| Compound | Symmetry | Theory | Remark | Total magnetic moment [μB/formula unit] |
|---|---|---|---|---|
| Mn2Co4SiSb | R-3m | PBE | another spin order may be lower | 10.63 |
| HfTi3Zn2 | P-3m1 | LDA | doubtful | 0.00 |
| příbramite (CuSbSe₂) | Pnma | r2SCAN+D4 | - | 0.00 |
| Ra₂BaCaBi₂ | Immm | r2SCAN+rVV10 | - | 0.00 |
| BiNbReO₆ | P2₁ | HSE06 | - | 0.00 |
| CrFePt₂Pd₂Cu₂ | C222 | HSE06 | not the ground state | 7.97 |
| GdB₄ | P4/mbm | PBE | - | 0.00 |
| TiBiAl2O6 | R3 | PBE | another spin order may be lower | 1.0 |
| CaAl2SiS6 | P4/ncc | r2SCAN | - | 0.00 |
| YMn₂O₄ | C2/c | PBE | not the ground state | 9.00 |
| KCr22S36 | P-1 | r2SCAN | the magnetic order is undecided | 55.00 |
| AgNb₂Te₄ | C2/m | r2SCAN+rVV10 | - | 0.00 |
| Ho₂AlGe₂ | Immm | r2SCAN | 4f moments left out | 0.00 |
| Ba₂LaSc₂NbO₉ | P3̄m1 | r2SCAN | - | 0.00 |
| LiPbI₃ | P3̄ | r2SCAN | - | 0.00 |
| AgErTe₂ | P4̄2₁m | r2SCAN+rVV10 | 4f moments left out | 0.00 |
| Ba₃V₄Ag₃ | R3m | r2SCAN | - | 4.29 |
| SrCa₂SnS₄ | R3̄m | r2SCAN | - | 0.00 |
| Cs₂Hg₃CdF₁₂ | R3̄m | r2SCAN | - | 0.00 |
| Be₄TeO₇ | F4̄3m | r2SCAN | - | 0.00 |
| CoPtNi₆ | P4/mmm | PBE | another spin order may be lower | 6.00 |
| Gd₂W₄O₁₅ | P1̄ | r2SCAN+U+rVV10 | the magnetic order is undecided | 14.00 |
| Y₃Sc | P6₃/mmc | r2SCAN | - | 2.8 |
| CsSbF₆ | R3̄ | r2SCAN | - | 0.00 |
| MoCuIn₂₆P₂₆ | R3m | r2SCAN+rVV10 | - | 0.00 |
| AlNbO3 | P-6m2 | r2SCAN | - | 0.00 |
| LaFe2Ga6 | P4/mmm | r2SCAN | - | 0.00 |
| HfAsTe | Immm | r2SCAN+rVV10 | - | 0.00 |
| InI | Pm3̄m | r2SCAN+rVV10 | - | 0.00 |
| Cd₃MnFeO₅ | Cm | r2SCAN | - | 0.00 |
| Ca₃NiMnO₆ | R3̄c | r2SCAN | not the ground state | 5.00 |
| NaLa₅S₈ | I4̄ | r2SCAN | - | 0.00 |